First-principles data

Calculations on Sb4Se3 (R-3m) with rev-vdW-DF2 yield a volume of 29.2 Å³ per atom.

With hybrid DFT (HSE06), we obtain for SnPb4SeTe4 (C2/m) (+2% uniaxial strain along [001], other dimensions held) a computed band gap of 0.71 eV.

With DFT (r2SCAN), we obtain for calcium monophosphide (P-62m) a volume of 24.1 Å³ per atom.

With HSE06+BSE, we obtain for CsCuC2 (P42/mmc) (+0.75% uniaxial strain along [110]) a binding energy of the lowest direct exciton of 0.712 eV.

Calculations on a Zn-on-Pt antisite defect in ZnPtF6 (R-3) (in the growth that favours it most) with r2SCAN with HSE06 band edges (remark: further charges may be stable) yield a formation energy with Fermi level at valence band top (charge -2) of 6.05 eV.

With r2SCAN+U, we obtain for KFePt2O6 (P-31m) a volume of 15.8 Å³ per atom.

With DFT (PBEsol), we obtain for Sr2ZnO2Cl2 (C2/m) a lowest optical phonon at the zone centre (negative if imaginary) of 79.65 cm⁻¹, a mean electronic relative permittivity of 3.522 and a long-wavelength refractive index (mean over directions) of 1.877.

With DFT (r2SCAN), we obtain for the ErPtSn(0001) surface (P-62m) (top layer Er3Pt, then Pt2Sn3) a work function of 3.22 eV.

Calculations on AlB4N5 (I-4) (-1.5% uniaxial strain along [001]) with TPSS yield a volume of 6.7 Å³ per atom.

With r2SCAN+U, we obtain for BaCoO2Cl (Cmcm) a computed band gap of 2.18 eV.

With r2SCAN+rVV10, we obtain for NaV5Te8 (Cm) an energy above hull of 43 meV/atom, a cohesive energy of 3.87 eV/atom, a density of 5.97 g/cm³ and a formation energy with spin-orbit coupling of -0.588 eV/atom.

With DFT (r2SCAN), we obtain for LaPd4Te2 (P42/mnm) a field gradient Vzz (La) of 5.79 ×10²¹ V/m², a field gradient's asymmetry (La) of 0.53, a quadrupole coupling size (La) of 28.8 MHz, a highest NQR line (La) of 6.00 MHz, a field gradient Vzz (Pd) of -2.31 ×10²¹ V/m² and a field gradient's asymmetry (Pd) of 0.79.